Simulation summary

## double perovskite Ca₂ScTaO₆
DFT-PBEsol results
total magnetic moment per formula unit: 0.00 μB

## PbTiO2 (space group Cmcm)
r2SCAN+U+rVV10 results
total magnetization: 0.00 μB per formula unit

## TiFe6Ge6 (space group Immm)
DFT-r2SCAN results
remark: another spin order may be lower
magnetic moment: 14.13 μB/formula unit

## BaCu₂F₆ (space group P2₁/m)
DFT-r2SCAN results
magnetic moment: 0.00 μB/formula unit

## MoIn₂SbO₈ (space group Cmmm)
r2SCAN-L results
remark: not the ground state
M_tot per f.u.: 1.00 μ_B

## NaTiSe₂ (space group R-3m)
DFT-PBE results
remark: other calculations of this phase find no net moment
magnetic moment per formula unit: 0.99 μB

## Zr₂Al₄C₅ (space group R-3m)
DFT-PBE results
magnetic moment per formula unit: 0.00 μB

## PdBi₂MnO₆ (space group C2/c)
DFT-r2SCAN results
magnetic moment: 0.00 μB per formula unit

## InAlCl4 (space group Pnma)
HSEsol results
magnetic moment: 0.00 μB per formula unit

## CoWF6 (space group R-3)
MVS results
magnetic moment: 1.00 μB/formula unit

## YGeS (space group P4/nmm)
r2SCAN+rVV10 results
M_tot per f.u.: 0.00 μ_B

## uvarovite (Ca₃Cr₂Si₃O₁₂)
DFT-r2SCAN results
net moment: 0.00 μB/formula unit

## CaPtBe (space group I41md)
r2SCAN+rVV10 results
M_tot per f.u.: 0.00 μ_B

## Li3TaO4 (space group I-43m)
DFT-r2SCAN results
net moment: 0.00 μB/formula unit

## Fe₃InPb₂ (space group Cmmm)
r2SCAN+rVV10 results
remark: another spin order may be lower
M_tot per f.u.: 7.71 μ_B

## rock-salt gadolinium phosphide
DFT-PBEsol results
remark: other calculations of this phase find no net moment
net moment: 6.98 μB/formula unit

## Rb4Fe3O6 (space group C2/m)
PBE+U results
net magnetic moment: 0.00 μB per formula unit

## YTiNbO₆ (space group Pna2₁)
r2SCAN+U results
M_tot per f.u.: 0.00 μ_B

## copper vanadium selenide (Cu₃VSe₄) (space group P-43m)
r2SCAN+rVV10 results
net moment per formula unit: 0.00 μB

## GdFe₂Si₂ (space group I4/mmm)
DFT-PBEsol results
M_tot per f.u.: 7.01 μ_B

## Tl₄AgGaTe₄ (space group C2)
DFT-r2SCAN results
magnetic moment: 0.00 μB per formula unit

## delta-Sb₂Te
DFT-r2SCAN results
net moment: 0.00 μB/formula unit

## RuFe₂Co₂Ni (space group I4mm)
DFT-PBEsol results
remark: another spin order may be lower
magnetic moment: 7.29 μB/formula unit

## CuV8O20 (space group Pmm2)
DFT-r2SCAN results
remark: the magnetic order is undecided
magnetic moment: 1.00 μB per formula unit

## CdZn₂Te₃ (space group Cc)
r2SCAN+rVV10 results
net moment per formula unit: 0.00 μB

## cobalt ultraphosphate (CoP₄O₁₁) (space group P2₁/c)
r2SCAN+U results
remark: the magnetic order is undecided
total spin moment per formula unit: 3.00 μB

## KNaCdTe₂ (space group P3m1)
r2SCAN+rVV10 results
net moment: 0.00 μB/formula unit

## BaSrMn₂Sn₂Sb₂ (space group Amm2)
vdW-DF-cx results
remark: another spin order may be lower
magnetic moment: 7.90 μB/formula unit

## KCa₆V₄O₁₇ (space group R-3m)
r2SCAN+U results
remark: the magnetic order is undecided
magnetic moment per formula unit: 1.00 μB

## PbZn₁₅Be₁₆Se₃₂ (space group I-4)
B3LYP results
net magnetic moment: 0.00 μB per formula unit

## Hf₄AsSe₃ (space group P-6m2)
DFT-PBEsol results
total spin moment per formula unit: 0.00 μB

## Ba3InO (space group Pm-3m)
DFT-r2SCAN results
magnetic moment per formula unit: 0.8 μB